DFT results

formula & symmetry & theory & unit-cell volume [Å³] & number of formula units Z \\
\hline
URu3B2 & P6/mmm & r2SCAN meta-GGA & 77.38 & 1 \\